r2SCAN with spin–orbit coupling gives n-type carriers in Sr₂SeS in P4/mmm, tetragonal a Seebeck coefficient at 300 K (doping 1e+18 per cm³) of -493 μV/K, a Seebeck coefficient at 300 K (doping 1e+19 per cm³) of -298 μV/K, a Seebeck coefficient at 300 K (doping 1e+20 per cm³) of -123 μV/K and a Seebeck coefficient at 300 K (doping 1e+21 per cm³) of -30 μV/K.

r2SCAN with spin–orbit coupling predicts that valence-band holes in hP12-WB₂ in P6₃/mmc, hexagonal (remark: The undoped crystal's own electrons and holes change the coefficient by 10 μV/K or more up to 10²¹ per cm³ at 300 K, up to 10²¹ at 600 K and up to 10²¹ at 900 K, and the second set's often at heavier doping and lower temperature too. Those values, of which some even have their sign reversed, hang on the overlap, and on giving electrons and holes the same relaxation time. r2SCAN can close a real gap) has a Seebeck coefficient at 300 K (doping 1e+21 per cm³) of -2 μV/K.

HSE06 with spin–orbit coupling gives valence-band holes in Na₂Te in Fm-3m, cubic a Seebeck coefficient at 300 K (doping 1e+18 per cm³) of 618 μV/K, a Seebeck coefficient at 300 K (doping 1e+19 per cm³) of 420 μV/K, a Seebeck coefficient at 300 K (doping 1e+20 per cm³) of 230 μV/K and a Seebeck coefficient at 300 K (doping 1e+21 per cm³) of 85 μV/K.

HSE06 with spin–orbit coupling predicts that electrons in Cu2ZrSe2S in C2/m has a Seebeck coefficient at 300 K (doping 1e+18 per cm³) of -499 μV/K, a Seebeck coefficient at 300 K (doping 1e+19 per cm³) of -303 μV/K, a Seebeck coefficient at 300 K (doping 1e+20 per cm³) of -131 μV/K and a Seebeck coefficient at 300 K (doping 1e+21 per cm³) of -21 μV/K.

HSE06 with spin–orbit coupling gives n-type carriers in Sr-hardystonite (Sr₂ZnSi₂O₇) a Seebeck coefficient at 300 K (doping 1e+18 per cm³) of -389 μV/K, a Seebeck coefficient at 300 K (doping 1e+19 per cm³) of -199 μV/K and a Seebeck coefficient at 300 K (doping 1e+20 per cm³) of -61 μV/K.

HSE06 with spin–orbit coupling gives electrons in LiGaRh4O8 in F-43m a Seebeck coefficient at 300 K (doping 1e+18 per cm³) of -513 μV/K, a Seebeck coefficient at 300 K (doping 1e+19 per cm³) of -317 μV/K, a Seebeck coefficient at 300 K (doping 1e+20 per cm³) of -139 μV/K and a Seebeck coefficient at 300 K (doping 1e+21 per cm³) of -37 μV/K.

r2SCAN with spin–orbit coupling predicts that valence-band holes in PrAuSn in P6₃mc, hexagonal (remark: The undoped crystal's own electrons and holes change the coefficient by 10 μV/K or more up to 10²⁰ per cm³ at 300 K, up to 10²⁰ at 600 K and up to 10²⁰ at 900 K, and the second set's often at heavier doping and lower temperature too. Those values, of which some even have their sign reversed, hang on the overlap, and on giving electrons and holes the same relaxation time. r2SCAN can close a real gap. In the DFT code and without spin-orbit coupling, HSE06 gives these bands no gap) has a Seebeck coefficient at 300 K (doping 1e+18 per cm³) of -19 μV/K, a Seebeck coefficient at 300 K (doping 1e+19 per cm³) of -18 μV/K, a Seebeck coefficient at 300 K (doping 1e+20 per cm³) of -9 μV/K and a Seebeck coefficient at 300 K (doping 1e+21 per cm³) of 13 μV/K.

HSE06 with spin–orbit coupling predicts that valence-band holes in YZnSn in P6₃/mmc, hexagonal has a Seebeck coefficient at 300 K (doping 1e+18 per cm³) of -12 μV/K, a Seebeck coefficient at 300 K (doping 1e+19 per cm³) of -12 μV/K and a Seebeck coefficient at 300 K (doping 1e+20 per cm³) of -11 μV/K.

HSE06 with spin–orbit coupling gives valence-band holes in alpha-Ga₄GeO₈ (remark: The holes are so heavy that they may hop rather than move in bands, which the calculation assumes) a Seebeck coefficient at 300 K (doping 1e+18 per cm³) of 712 μV/K, a Seebeck coefficient at 300 K (doping 1e+19 per cm³) of 514 μV/K, a Seebeck coefficient at 300 K (doping 1e+20 per cm³) of 317 μV/K and a Seebeck coefficient at 300 K (doping 1e+21 per cm³) of 127 μV/K.

r2SCAN with spin–orbit coupling predicts that n-type carriers in RbSnIO₆ in P6₃22, hexagonal has a Seebeck coefficient at 300 K (doping 1e+18 per cm³) of -430 μV/K, a Seebeck coefficient at 300 K (doping 1e+19 per cm³) of -238 μV/K, a Seebeck coefficient at 300 K (doping 1e+20 per cm³) of -85 μV/K and a Seebeck coefficient at 300 K (doping 1e+21 per cm³) of -23 μV/K.

r2SCAN with spin–orbit coupling predicts that n-type carriers in PbZrO₃ in Pbam, orthorhombic has a Seebeck coefficient at 300 K (doping 1e+18 per cm³) of -391 μV/K, a Seebeck coefficient at 300 K (doping 1e+19 per cm³) of -202 μV/K, a Seebeck coefficient at 300 K (doping 1e+20 per cm³) of -68 μV/K and a Seebeck coefficient at 300 K (doping 1e+21 per cm³) of -19 μV/K.

r2SCAN with spin–orbit coupling predicts that valence-band holes in ilmenite-type CuVO₃ in R-3, rhombohedral (remark: The undoped crystal's own electrons and holes change the coefficient by 10 μV/K or more up to 10¹⁹ per cm³ at 600 K and up to 10²⁰ at 900 K, and the second set's often at heavier doping and lower temperature too. Those values, of which some even have their sign reversed, hang on the gap, and on giving electrons and holes the same relaxation time. r2SCAN usually makes a gap too narrow. HSE06 gives these bands a gap of 1.43 eV) has a Seebeck coefficient at 300 K (doping 1e+18 per cm³) of 825 μV/K, a Seebeck coefficient at 300 K (doping 1e+19 per cm³) of 627 μV/K, a Seebeck coefficient at 300 K (doping 1e+20 per cm³) of 429 μV/K and a Seebeck coefficient at 300 K (doping 1e+21 per cm³) of 234 μV/K.

r2SCAN with spin–orbit coupling predicts that n-type carriers in BaSr₂Si₃O₉ in P-1, triclinic has a Seebeck coefficient at 300 K (doping 1e+18 per cm³) of -391 μV/K, a Seebeck coefficient at 300 K (doping 1e+19 per cm³) of -202 μV/K and a Seebeck coefficient at 300 K (doping 1e+20 per cm³) of -62 μV/K.

r2SCAN with spin–orbit coupling gives electrons in In2AlN3 in Cmc21 a Seebeck coefficient at 300 K (doping 1e+18 per cm³) of -258 μV/K, a Seebeck coefficient at 300 K (doping 1e+19 per cm³) of -97 μV/K and a Seebeck coefficient at 300 K (doping 1e+20 per cm³) of -27 μV/K.

HSE06 with spin–orbit coupling predicts that n-type carriers in GaVO₄ in I-4, tetragonal has a Seebeck coefficient at 300 K (doping 1e+18 per cm³) of -579 μV/K, a Seebeck coefficient at 300 K (doping 1e+19 per cm³) of -382 μV/K, a Seebeck coefficient at 300 K (doping 1e+20 per cm³) of -194 μV/K and a Seebeck coefficient at 300 K (doping 1e+21 per cm³) of -60 μV/K.

r2SCAN with spin–orbit coupling gives n-type carriers in Rb₃BAs₂ in C2/c, monoclinic a Seebeck coefficient at 300 K (doping 1e+18 per cm³) of -474 μV/K, a Seebeck coefficient at 300 K (doping 1e+19 per cm³) of -287 μV/K, a Seebeck coefficient at 300 K (doping 1e+20 per cm³) of -145 μV/K and a Seebeck coefficient at 300 K (doping 1e+21 per cm³) of -43 μV/K.

r2SCAN with spin–orbit coupling gives n-type carriers in Sr₂BN₂F in Pnma, orthorhombic a Seebeck coefficient at 300 K (doping 1e+18 per cm³) of -395 μV/K, a Seebeck coefficient at 300 K (doping 1e+19 per cm³) of -205 μV/K and a Seebeck coefficient at 300 K (doping 1e+20 per cm³) of -64 μV/K.

HSE06 with spin–orbit coupling gives holes in Ag2CuAsS4 in I-4 a Seebeck coefficient at 300 K (doping 1e+18 per cm³) of 602 μV/K, a Seebeck coefficient at 300 K (doping 1e+19 per cm³) of 406 μV/K, a Seebeck coefficient at 300 K (doping 1e+20 per cm³) of 223 μV/K and a Seebeck coefficient at 300 K (doping 1e+21 per cm³) of 83 μV/K.

HSE06 with spin–orbit coupling predicts that n-type carriers in ZrGeSe₃S in Cmc2₁, orthorhombic has a Seebeck coefficient at 300 K (doping 1e+18 per cm³) of -520 μV/K, a Seebeck coefficient at 300 K (doping 1e+19 per cm³) of -325 μV/K, a Seebeck coefficient at 300 K (doping 1e+20 per cm³) of -160 μV/K and a Seebeck coefficient at 300 K (doping 1e+21 per cm³) of -48 μV/K.

r2SCAN with spin–orbit coupling gives electrons in Au3ScO6 in P-1 (remark: The undoped crystal's own electrons and holes change the coefficient by 10 μV/K or more up to 10¹⁸ per cm³ at 900 K, and the second set's often at heavier doping and lower temperature too. Those values hang on the gap, and on giving electrons and holes the same relaxation time. r2SCAN usually makes a gap too narrow. HSE06 gives these bands a gap of 2.52 eV) a Seebeck coefficient at 300 K (doping 1e+18 per cm³) of -718 μV/K, a Seebeck coefficient at 300 K (doping 1e+19 per cm³) of -520 μV/K, a Seebeck coefficient at 300 K (doping 1e+20 per cm³) of -322 μV/K and a Seebeck coefficient at 300 K (doping 1e+21 per cm³) of -130 μV/K.

r2SCAN with spin–orbit coupling gives valence-band holes in orthorhombic LaTaO₄ a Seebeck coefficient at 300 K (doping 1e+18 per cm³) of 750 μV/K, a Seebeck coefficient at 300 K (doping 1e+19 per cm³) of 551 μV/K, a Seebeck coefficient at 300 K (doping 1e+20 per cm³) of 353 μV/K and a Seebeck coefficient at 300 K (doping 1e+21 per cm³) of 155 μV/K.

HSE06 with spin–orbit coupling gives valence-band holes in LaMoO₅ in P2₁/c, monoclinic (remark: The holes are so heavy that they may hop rather than move in bands, which the calculation assumes) a Seebeck coefficient at 300 K (doping 1e+18 per cm³) of 780 μV/K, a Seebeck coefficient at 300 K (doping 1e+19 per cm³) of 582 μV/K, a Seebeck coefficient at 300 K (doping 1e+20 per cm³) of 383 μV/K and a Seebeck coefficient at 300 K (doping 1e+21 per cm³) of 175 μV/K.

r2SCAN with spin–orbit coupling predicts that electrons in SrSiF6 in R-3m has a Seebeck coefficient at 300 K (doping 1e+18 per cm³) of -407 μV/K, a Seebeck coefficient at 300 K (doping 1e+19 per cm³) of -216 μV/K and a Seebeck coefficient at 300 K (doping 1e+20 per cm³) of -70 μV/K.

HSE06 with spin–orbit coupling gives n-type carriers in LiC₅H₃O₂N₄·2H₂O in P1, triclinic a Seebeck coefficient at 300 K (doping 1e+18 per cm³) of -622 μV/K, a Seebeck coefficient at 300 K (doping 1e+19 per cm³) of -424 μV/K, a Seebeck coefficient at 300 K (doping 1e+20 per cm³) of -229 μV/K and a Seebeck coefficient at 300 K (doping 1e+21 per cm³) of -61 μV/K.